| crystal | space group | case | functional | Wad on Mg(0001) (r²SCAN+rVV10) [J/m2] |
|---|---|---|---|---|
| Y3Co2Te2 | P-3m1 | partner: Mg(0001) | r2SCAN+rVV10 | 1.41 |